First-principles data

## C15 V$_2$Ta (Fd$\bar{3}$m, No. 227)
MACE-MPA-0 (machine-learned potential) results
formation energy: -0.13 eV per atom

## Co$_9$FeNb$_2$ (P4/mmm, No. 123)
r²SCAN results
interband ε2 (3 eV): 23
interband ε2 (5 eV): 7.5

## InZnPd$_2$ (P4/mmm, No. 123)
r²SCAN results
states at the Fermi level: 0.36 per eV per atom

## CaNbB$_2$O$_6$ (R$\bar{3}$, No. 148)
r²SCAN results
quadrupole coupling size (Nb): 73.8 MHz
highest NQR line (Nb): 11.8 MHz
field gradient Vzz (B): 2.73 ×10²¹ V/m²
field gradient's asymmetry (B): 0.15
quadrupole coupling size (B): 2.68 MHz
highest NQR line (B): 1.34 MHz

## InHf$_2$ScN (P4/mmm, No. 123)
r²SCAN results
absorption of a small sphere in water (400 to 700 nm): 10 μm²/μm³
absorption of a small sphere in water (700 to 1350 nm): 6.4 μm²/μm³

## Cd$_2$OS (I$\bar{4}$2d, No. 122)
HSE results
calculated least direct gap: 1.34 eV

## Heusler Ni2MnSn (Fm-3m)
MS2 results
spin moment of Ni: 0.00 μB
spin moment of Mn: 3.63 μB

## As$_2$P (C2/m, No. 12), 600 K
r2SCAN+rVV10 results
lattice thermal conductivity (a): 1.4 W/(m K)
lattice thermal conductivity (b): 12 W/(m K)
lattice thermal conductivity (c): 1.7 W/(m K)

## scandium iodide (R$\bar{3}$, No. 148), valence-band holes
r2SCAN + spin-orbit coupling results
Seebeck coefficient at 300 K (doping 1e+18 per cm³): 542 μV/K
Seebeck coefficient at 300 K (doping 1e+19 per cm³): 345 μV/K
Seebeck coefficient at 300 K (doping 1e+20 per cm³): 164 μV/K
Seebeck coefficient at 300 K (doping 1e+21 per cm³): 44 μV/K

## α-Al(111) deposited on cubic CdF$_2$(111)
r2SCAN+rVV10 results
remark: this method failed a lab check: work of separation
work of separation: 1.07 J/m²

## SbAsP6 (R3)
PET-OMAD-S (machine-learned potential) results
lowest optical phonon at the zone centre (negative if imaginary): 65.75 cm⁻¹

## Ti2Fe3Pt4 (C2/m), (001) surface, 15.3 Å film
BEEF-vdW results
remark: doubtful: it includes the strain energy of another functional's geometry
surface energy: 2.17 J/m²

## Bi$_2$FeBa$_3$O$_9$ (P$\bar{3}$m1, No. 164)
PET-OMat-S (machine-learned potential) results
bulk modulus: 114 GPa

## SnGaAlI$_6$ (R3, No. 146), +0.5% uniaxial strain parallel to [1$\bar{1}$00]
r2SCAN+D3(BJ) results
lowest optical phonon at the zone centre (negative if imaginary): 22.48 cm⁻¹

## gallium telluride (R3m, No. 160)
r2SCAN + spin-orbit coupling results
remark: The undoped crystal's own electrons and holes change the coefficient by 10 μV/K or more up to 10¹⁸ per cm³ at 600 K and up to 10¹⁹ at 900 K, and the second set's often at heavier doping and lower temperature too. Those values hang on the gap, and on giving electrons and holes the same relaxation time. r2SCAN usually makes a gap too narrow. HSE06 gives these bands a gap of 0.87 eV
undoped conductivity over relaxation time (a, 300 K): 3.5e-05 ×10¹⁸ per Ω m s
undoped conductivity over relaxation time (a, 600 K): 0.019 ×10¹⁸ per Ω m s
undoped conductivity over relaxation time (a, 900 K): 0.20 ×10¹⁸ per Ω m s
undoped conductivity over relaxation time (c, 300 K): 7.4e-05 ×10¹⁸ per Ω m s
undoped conductivity over relaxation time (c, 600 K): 0.036 ×10¹⁸ per Ω m s
undoped conductivity over relaxation time (c, 900 K): 0.36 ×10¹⁸ per Ω m s

## VMgF$_5$ (P2$_1$/c, No. 14)
HSE results
calculated least direct gap: 3.67 eV

## AlNb$_6$Ta (Pmm2, No. 25)
r2SCAN with the coupling to phonons results
Sommerfeld coefficient γ in r2SCAN: 25.79 mJ/(mol K²)

## ZnSrBaTe$_3$ (Pnma, No. 62)
HSE results
calculated least direct gap: 2.05 eV
calculated band gap with spin-orbit coupling: 1.78 eV
calculated least direct gap with spin-orbit coupling: 1.78 eV

## Sn$_2$S$_3$O$_{12}$ (P$\bar{1}$, No. 2)
r²SCAN results
electron mass within layers: 2.2 m_e
electron density of states mass: 4.1 m_e
effective density of conduction states at 300 K: 2.1e+20 per cm³
distance to the next conduction band: 0.10 eV
hole mass: 2.5 m_e
hole mass within layers: 1.7 m_e

## Hg2NiPoO6 (R-3)
HSE results
calculated band gap: 0.40 eV

## RhSc$_2$La (Pnma, No. 62)
r²SCAN results
net magnetic moment: 0.00 μB per atom

## CaCs$_2$GeI$_6$ (P4/mmm, No. 123)
r2SCAN+rVV10 results
mean electron effective mass: 0.21 electron masses

## monolayer HfSe$_2$ on an Ir(100) electrode
r2SCAN+rVV10 results
remark: the sheet didn't stay whole
unrelaxed work of separation: 2.566 J/m²
spacing: 2.405 Å
work function of the contact: 5.746 eV
change of vacuum level on adding the sheet: -0.626 eV

## Pt$_4$Sr$_3$Ge$_2$ (C2/m, No. 12)
r²SCAN results
interband ε2 (0.5 eV): 66
interband ε2 (0.75 eV): 33
interband ε2 (1 eV): 21
interband ε2 (1.25 eV): 16
interband ε2 (1.5 eV): 11
interband ε2 (2 eV): 12